First-principles data

## Ba₃Pd₂Zn₄ in C2/m
r2SCAN+SOC results
unit cell volume (Z = 2): 488.6 Å³